With SevenNet-l3i5 (machine-learned potential), we obtain for CuSbF6 in R-3 a lowest optical phonon frequency at Γ (imaginary shown as negative) of 52.38 1/cm.
With optPBE-vdW, we obtain for ordered Cd0.5Zn0.5Al2O4 in #160 (remark: doubtful) a hole eff. mass (directional harmonic avg.) of 2.150 m_e.
Calculations on MnTiVSe4 in #8 with r²SCAN yield a stiffness coefficient c46 of -1.0 GPa.
Calculations on Na2CdGe2Se6 in #9 (on the r2SCAN+rVV10 structure) with G₀W₀@HSE06 yield a calculated lowest direct bandgap of 3.19 eV.